Calculated properties

* HfV2O6 (C2/m): r2SCAN+U CBM effective mass 4.00 m_e